{"compound": "orthorhombic TiTaO4", "space_group": "No. 35", "method": "r²SCAN+U", "volume of the unit cell (Z = 6) [Å³]": 411.1, "volume per atom [Å³]": 11.42}
{"compound": "cubic YHfFe4", "space_group": "No. 216", "method": "PBEsol", "volume of the unit cell (Z = 4) [Å³]": 347.1, "volume per atom [Å³]": 14.46}
{"compound": "rhombohedral TiWCSi", "space_group": "No. 160", "method": "PBEsol", "volume of the unit cell (hexagonal axes) [Å³]": 153.5, "number of atoms in the cell": 12}
{"compound": "Ba3Cd2Sb4", "space_group": "C2/m", "method": "PBE", "volume of the unit cell [Å³]": 648.8, "number of formula units Z": 2}
{"compound": "cubic NiP2", "space_group": "Pa-3", "method": "r²SCAN", "volume of the unit cell [Å³]": 160.9, "number of formula units Z": 4}
{"compound": "trigonal Hf2SnSSe5", "space_group": "No. 156", "method": "r²SCAN+D3(BJ)", "volume of the unit cell (Z = 1) [Å³]": 226.2}
{"compound": "orthorhombic ScGa3O6", "space_group": "No. 33", "method": "r²SCAN", "volume of the unit cell (40 atoms) [Å³]": 430.4}
{"compound": "tetragonal CdGeBi2", "space_group": "No. 122", "method": "MACE-MPA-0 (machine-learned potential)", "volume of the unit cell [Å³]": 570.5, "number of atoms in the cell": 16}
{"compound": "trigonal CaLa2Te3", "space_group": "No. 164", "method": "HSE06", "volume of the unit cell (6 atoms) [Å³]": 199.6}
{"compound": "trigonal GaAl3As2P2", "space_group": "No. 156", "method": "r²SCAN", "volume of the unit cell [Å³]": 173.1, "number of formula units Z": 1}
{"compound": "tetragonal MnFeIr4", "space_group": "No. 123", "method": "PBE", "volume of the unit cell [Å³]": 164.0, "number of atoms in the cell": 12}
{"compound": "orthorhombic TaTiSi4", "space_group": "No. 38", "method": "PET-OMat-S (machine-learned potential)", "volume of the unit cell [Å³]": 176.2, "number of atoms in the cell": 12}
{"compound": "orthorhombic BiMg2InN4", "space_group": "No. 31", "method": "r²SCAN", "volume of the unit cell (Z = 2) [Å³]": 234.2, "volume per atom [Å³]": 14.64}
{"compound": "PtZn3", "space_group": "Pmm2", "method": "PET-OMAD-S (machine-learned potential)", "volume of the unit cell (4 atoms) [Å³]": 55.50, "volume per atom [Å³]": 13.88}
{"compound": "tetragonal K2HI", "space_group": "No. 123", "method": "AM05", "volume of the unit cell [Å³]": 154.7, "number of atoms in the cell": 4}
{"compound": "rhombohedral Li4MgNi3O8", "space_group": "No. 166", "method": "r²SCAN", "volume of the unit cell (hexagonal axes) [Å³]": 398.9, "number of formula units Z": 3, "volume per atom [Å³]": 8.310}
{"compound": "orthorhombic Hg4CdSSe4", "space_group": "No. 44", "method": "vdW-DF2", "volume of the unit cell [Å³]": 656.5, "number of atoms in the cell": 20}
{"compound": "trigonal HfZrCrN3", "space_group": "No. 156", "method": "PBEsol", "volume of the unit cell (6 atoms) [Å³]": 62.82, "volume per atom [Å³]": 10.47}
{"compound": "hexagonal Ni8AgAu3", "space_group": "No. 187", "method": "r²SCAN", "volume of the unit cell (Z = 1) [Å³]": 158.6, "volume per atom [Å³]": 13.22}
{"compound": "cubic perovskite rubidium magnesium hydride", "method": "r²SCAN", "volume of the unit cell [Å³]": 68.80, "number of atoms in the cell": 5}
{"compound": "rhombohedral LiIrPt3Zn3", "space_group": "No. 166", "method": "r²SCAN", "volume of the unit cell (hexagonal axes) [Å³]": 325.7, "number of formula units Z": 3}
{"compound": "tetragonal AsPS4", "space_group": "No. 82", "method": "PET-OMAD-S (machine-learned potential)", "volume of the unit cell (12 atoms) [Å³]": 278.7}
{"compound": "tetragonal NiFe", "space_group": "No. 99", "method": "PBE", "volume of the unit cell [Å³]": 90.45, "number of atoms in the cell": 8}
{"compound": "HfGa2", "space_group": "Cmmm", "method": "PBEsol", "volume of the unit cell (12 atoms) [Å³]": 204.9}
{"compound": "orthorhombic GaAl4Sb5", "space_group": "No. 44", "method": "HSEsol", "volume of the unit cell (20 atoms) [Å³]": 573.6}
{"compound": "tetragonal YRu2P2", "space_group": "No. 139", "method": "r²SCAN", "volume of the unit cell [Å³]": 155.5, "number of atoms in the cell": 10}
{"compound": "triclinic niobium pentabromide (NbBr5)", "space_group": "No. 2", "method": "BLYP", "remark": "it relaxed far from the starting structure", "volume of the unit cell [Å³]": 1791, "number of atoms in the cell": 12}
{"compound": "tetragonal HfZrRuZn", "space_group": "No. 139", "method": "r²SCAN", "volume of the unit cell [Å³]": 281.5, "number of formula units Z": 4}
{"compound": "tetragonal Sr2Ag2NiO2Se2", "space_group": "No. 139", "method": "r²SCAN", "volume of the unit cell [Å³]": 325.7, "number of atoms in the cell": 18}
{"compound": "tetragonal La2Y2In2O", "space_group": "No. 139", "method": "MACE-MPA-0 (machine-learned potential)", "volume of the unit cell [Å³]": 377.7, "number of atoms in the cell": 14}
{"compound": "monoclinic Hf2Ti3Ga4", "space_group": "No. 14", "method": "r²SCAN", "volume of the unit cell [Å³]": 310.3, "number of formula units Z": 2}
{"compound": "NaBaCr2F9", "space_group": "P21/c", "method": "r²SCAN+U", "volume of the unit cell (52 atoms) [Å³]": 682.8}